DFT results

Crystal, Space group, Method, Remark, Result
Ta4MoIr5 intermetallic, P4/mmm, r²SCAN, -, energy above hull 52 meV/atom; cohesive energy 7.88 eV/atom; states at Fermi level 0.70 per eV per atom; unenhanced Sommerfeld coefficient 16.4 mJ/(mol K²); density 18.95 g/cm³; formation energy with spin-orbit coupling -0.576 eV/atom
BaSrGa3 intermetallic, Cmcm, r²SCAN, -, energy above hull 20 meV/atom; cohesive energy 3.01 eV/atom; states at Fermi level 0.69 per eV per atom; unenhanced Sommerfeld coefficient 8.15 mJ/(mol K²); density 4.84 g/cm³
MgHfPt2 intermetallic, P4/mmm, r²SCAN, -, energy above hull 43 meV/atom; cohesive energy 5.88 eV/atom; states at Fermi level 0.45 per eV per atom; unenhanced Sommerfeld coefficient 4.20 mJ/(mol K²); density 14.22 g/cm³; formation energy with spin-orbit coupling -0.998 eV/atom
LuAu4 intermetallic, I4/m, r²SCAN, -, energy above hull 0.0 meV/atom; cohesive energy 4.22 eV/atom; states at Fermi level 0.27 per eV per atom; unenhanced Sommerfeld coefficient 3.20 mJ/(mol K²); density 17.25 g/cm³; formation energy with spin-orbit coupling -0.627 eV/atom
dysprosium iron nitride (Dy2Fe17N3), R-3m, r²SCAN, -, energy above hull 114 meV/atom; states at Fermi level 0.42 per eV per atom; unenhanced Sommerfeld coefficient 21.6 mJ/(mol K²); density 8.00 g/cm³; net moment without 4f moments 44.29 μB per formula unit
Sr2Ag3Au2, C2/m, r²SCAN, -, energy above hull 37 meV/atom; cohesive energy 3.18 eV/atom; states at Fermi level 0.31 per eV per atom; unenhanced Sommerfeld coefficient 5.18 mJ/(mol K²); density 8.90 g/cm³; formation energy with spin-orbit coupling -0.453 eV/atom
Sr3Pd4Sn4 intermetallic, C2/m, r²SCAN, -, energy above hull 26 meV/atom; cohesive energy 3.92 eV/atom; states at Fermi level 0.46 per eV per atom; unenhanced Sommerfeld coefficient 11.9 mJ/(mol K²); density 6.77 g/cm³; formation energy with spin-orbit coupling -0.751 eV/atom
Ba2Au4In3Sn intermetallic, P-4m2, r²SCAN, -, energy above hull 14 meV/atom; cohesive energy 3.47 eV/atom; states at Fermi level 0.55 per eV per atom; unenhanced Sommerfeld coefficient 13.0 mJ/(mol K²); density 9.59 g/cm³; formation energy with spin-orbit coupling -0.651 eV/atom
TbAuGe, P63mc, r²SCAN, 4f levels left out, energy above hull 0.0 meV/atom; states at Fermi level 0.13 per eV per atom; unenhanced Sommerfeld coefficient 0.90 mJ/(mol K²); density 11.32 g/cm³; formation energy with spin-orbit coupling -0.936 eV/atom
AuSn3Se4, I4/mmm, r2SCAN+rVV10, -, energy above hull 117 meV/atom; cohesive energy 3.42 eV/atom; states at Fermi level 0.31 per eV per atom; unenhanced Sommerfeld coefficient 5.92 mJ/(mol K²); density 7.35 g/cm³; formation energy with spin-orbit coupling -0.273 eV/atom
Y2Sc2Si2C, I4/mmm, r²SCAN, -, energy above hull 0.0 meV/atom; cohesive energy 5.63 eV/atom; states at Fermi level 0.06 per eV per atom; unenhanced Sommerfeld coefficient 0.98 mJ/(mol K²); density 3.88 g/cm³
strontium niobium oxide (Sr3Nb5O15), P4/mbm, r²SCAN, -, energy above hull 31 meV/atom; cohesive energy 6.58 eV/atom; states at Fermi level 0.11 per eV per atom; unenhanced Sommerfeld coefficient 6.0 mJ/(mol K²); density 5.24 g/cm³
cobalt gold selenide (CoAuSe2), R-3m, r²SCAN, -, energy above hull 0.0 meV/atom; cohesive energy 3.56 eV/atom; states at Fermi level 0.05 per eV per atom; unenhanced Sommerfeld coefficient 0.44 mJ/(mol K²); density 8.71 g/cm³; formation energy with spin-orbit coupling -0.250 eV/atom
La3RuSi3, C2/m, r²SCAN, -, energy above hull 44 meV/atom; cohesive energy 5.37 eV/atom; states at Fermi level 0.42 per eV per atom; unenhanced Sommerfeld coefficient 6.93 mJ/(mol K²); density 6.01 g/cm³
ScZr2Ga9, P4/mmm, r²SCAN, -, energy above hull 22 meV/atom; cohesive energy 3.91 eV/atom; states at Fermi level 0.29 per eV per atom; unenhanced Sommerfeld coefficient 8.3 mJ/(mol K²); density 6.95 g/cm³
Sc2CoIn8 intermetallic, P4/mmm, r²SCAN, -, energy above hull 0.0 meV/atom; cohesive energy 3.20 eV/atom; states at Fermi level 0.39 per eV per atom; unenhanced Sommerfeld coefficient 10.0 mJ/(mol K²); density 7.48 g/cm³
nickel telluride (Ni2Te), P-3m1, r2SCAN+rVV10, -, energy above hull 15 meV/atom; cohesive energy 4.23 eV/atom; states at Fermi level 0.60 per eV per atom; unenhanced Sommerfeld coefficient 4.26 mJ/(mol K²); density 7.99 g/cm³; formation energy with spin-orbit coupling -0.118 eV/atom
CaAg2Ga5 intermetallic, Immm, r²SCAN, -, energy above hull 90 meV/atom; cohesive energy 2.93 eV/atom; states at Fermi level 0.25 per eV per atom; unenhanced Sommerfeld coefficient 4.72 mJ/(mol K²); density 6.47 g/cm³
BaNiZn intermetallic, P4/nmm, r2SCAN+rVV10, -, energy above hull 99 meV/atom; cohesive energy 3.01 eV/atom; states at Fermi level 0.70 per eV per atom; unenhanced Sommerfeld coefficient 4.95 mJ/(mol K²); density 5.54 g/cm³
Sc2VRu5B2, P4/mbm, r²SCAN, -, energy above hull 0.0 meV/atom; cohesive energy 6.28 eV/atom; states at Fermi level 0.64 per eV per atom; unenhanced Sommerfeld coefficient 15.0 mJ/(mol K²); density 8.54 g/cm³
Sr2CaPd4In3 intermetallic, P-4m2, r²SCAN, -, energy above hull 55 meV/atom; cohesive energy 3.60 eV/atom; states at Fermi level 0.57 per eV per atom; unenhanced Sommerfeld coefficient 13.4 mJ/(mol K²); density 6.69 g/cm³
ZrPt3 intermetallic, P63/mmc, r²SCAN, -, energy above hull 21 meV/atom; cohesive energy 6.78 eV/atom; states at Fermi level 0.18 per eV per atom; unenhanced Sommerfeld coefficient 1.68 mJ/(mol K²); density 17.24 g/cm³; formation energy with spin-orbit coupling -1.066 eV/atom
HfCo7, P4/mmm, r²SCAN, -, energy above hull 126 meV/atom; cohesive energy 4.93 eV/atom; states at Fermi level 0.58 per eV per atom; unenhanced Sommerfeld coefficient 10.88 mJ/(mol K²); density 10.33 g/cm³; formation energy with spin-orbit coupling -0.005 eV/atom
ErCoGa intermetallic, Pnma, r²SCAN, -, energy above hull 14 meV/atom; states at Fermi level 0.61 per eV per atom; unenhanced Sommerfeld coefficient 4.29 mJ/(mol K²); density 9.35 g/cm³; net moment without 4f moments 0.00 μB per formula unit